Simulation summary

r2SCAN+rVV10 gives a-ZnO–Ga₂O₃–SiO₂ (65.9 mol% ZnO, 13.6 mol% Ga₂O₃, 20.5 mol% SiO₂) (remark: a learned potential made the glass) a material density of 4.69 g/cc.
GGA-PBEsol predicts that Co₃Fe₂Mn₅ [#123] (-1% (100) biaxial strain) has a volume per atom of 10.8 Å3/atom.
r²SCAN predicts that Ba₃Ca₃Sr₂ [#71] has a hydrostatic bulk modulus of 11.8 GPa.
r2SCAN+U predicts that CeCl₅Pm [#11] has an effective DOS Nv (T = 300 K) of 4e+20 cm^-3 and a splitting between the top valence band and the next same-spin band of 0.00 eV.
r2SCAN+rVV10 gives orthorhombic perovskite YScO₃ (100) with a body-centered cubic Mo (110) overlayer a shortest distance across the interface of 2.22 angstrom and an interfacial dipole shift of 1.96 eV.
r2SCAN+SOC predicts that CoPS [#61] (remark: The undoped crystal's own electrons and holes change the coefficient by 10 μV/K or more up to 10¹⁸ per cm³ at 900 K, and the second set's often at heavier doping and lower temperature too. Those values hang on the gap, and on giving electrons and holes the same relaxation time. r2SCAN usually makes a gap too narrow. HSE06 gives these bands a gap of 1.88 eV) has an intrinsic electrical conductivity divided by the relaxation time at 600 K of 9.1e-05 ×10¹⁸ per Ω m s and an intrinsic electrical conductivity divided by the relaxation time at 900 K of 0.0086 ×10¹⁸ per Ω m s.
r²SCAN predicts that Ni3GeSe2S2 [C2] has an averaged Ni self-IFC of 112 N/m, an averaged Ge self-IFC of 179 N/m, an averaged Se self-IFC of 143 N/m and an averaged S self-IFC of 161 N/m.
r2SCAN+rVV10 gives Pt3Sn(111) on ReO3(110) (rhenium trioxide structure) an interfacial distance of 1.97 angstrom.
GGA-PBEsol predicts that a (112̄0)-oriented HgTe₅Zn₄ surface [#160] (d_slab = 6.5 Å) has a γ_surf of 0.30 J m⁻².
r²SCAN gives AuLiS [#70] a shear modulus G of 13 GPa and a Young modulus of 35 GPa.
r2SCAN+rVV10 predicts that a (011)-oriented AlLiSe₂SiTe₂ surface [#5] (remark: perhaps lowered by a distortion) has a γ_surf of 0.55 J m⁻².
r²SCAN gives FeRhPtGa [I-4m2] a saturation magnetization of 0.85 T and a DOS spin polarization at EF of -10 %.
r2SCAN+rVV10 predicts that B1 LuN (100) with a Fe2P-type Pd₂Si (101̄0) overlayer (remark: this method failed a lab check: work of separation) has an ideal work of separation of 2.60 J m⁻².
r²SCAN gives O₁₂Sc₆V [#148] an average Bader volume of Sc of 8.4 Å^3, an average Bader volume of V of 6.2 Å^3 and an average Bader volume of O of 12.8 Å^3.
GGA-PBEsol predicts that BiO₃Ru [#221] has a R(589 nm) of 51.14 %, an index of refraction n for 589 nm light of 1.875, an imaginary part of the refractive index at 589 nm of 2.661, an index of refraction n for 193 nm light of 1.966 and an imaginary part of the refractive index at 193 nm of 2.311.
r²SCAN gives BaTcF6 [R-3] a magnitude of the Tc quadrupole coupling constant of 8.39 MHz, a highest nuclear quadrupole resonance frequency of technetium of 1.40 MHz, a zz component of the F electric-field-gradient tensor in its principal axis system of 10.5 ×10²¹ V/m² and an asymmetry parameter of the electric field gradient at F of 0.30.
r²SCAN predicts that Hf2Mn3Ge [R-3m] has a N(EF) of 0.72 per eV per atom.
HSEsol predicts that Se₄TeZn₅ [#119] (+2% (100) biaxial strain) has a volume per atom of 24.0 Å3/atom.
r²SCAN gives K2LaTa5O15 [P4/mbm] an average Bader volume of K of 18.7 Å^3, an average Bader volume of La of 16.9 Å^3, an average Bader volume of Ta of 9.0 Å^3 and an average Bader volume of O of 14.1 Å^3.
r²SCAN predicts that BiMgZnO4 [Imma] has a zz component of the Bi electric-field-gradient tensor in its principal axis system of -21.7 ×10²¹ V/m², an asymmetry parameter of the electric field gradient at Bi of 0.47, a magnitude of the Bi quadrupole coupling constant of 221 MHz, a highest nuclear quadrupole resonance frequency of bismuth of 36.3 MHz, a zz component of the Mg electric-field-gradient tensor in its principal axis system of -0.38 ×10²¹ V/m² and an asymmetry parameter of the electric field gradient at Mg of 0.78.
r²SCAN gives BaHfTe₂ [#148] a calculated bandgap of 0.44 eV.
r2SCAN+rVV10 gives Rb4AgAuP2 [C2/m] an effective hole mass parallel to a of 2.0 mₑ, a b-axis hole mass mh,b of 2.5 mₑ and a hole effective mass along the c axis of 4.0 mₑ.
r2SCAN+rVV10 gives F-43m AlAs(110) on R-3 CaPtF6(01-12) an ideal work of separation of 0.903 J m⁻², a shortest distance across the interface of 1.70 angstrom and an interfacial dipole shift of 0.0466 eV.
r2SCAN+U predicts that Ca₂O₄V [#55] (remark: has imaginary modes; without LO-TO splitting) has a highest optical phonon frequency at Γ of 713 cm^-1.